Simulation summary

CaTiAs2 (R-3m) | isotropic Eliashberg theory in r²SCAN | r2SCAN superconducting transition temperature from isotropic Eliashberg theory including any spin-orbit correction: 0.0 K
cubic ZrSc₃N₄ (Pm3̄m, #221), spin-orbit: if heavy | isotropic Eliashberg theory in r²SCAN | r2SCAN superconducting transition temperature from isotropic Eliashberg theory including any spin-orbit correction: 0.0 K
orthorhombic CuTi₄O₂ (Cmcm, #63) | isotropic Eliashberg theory in r²SCAN | r2SCAN superconducting transition temperature from isotropic Eliashberg theory including any spin-orbit correction: 3.5 K
Sc4Nb5C4N5 (P-3m1), spin-orbit: if heavy | isotropic Eliashberg theory in r²SCAN | r2SCAN superconducting transition temperature from isotropic Eliashberg theory including any spin-orbit correction: 13.4 K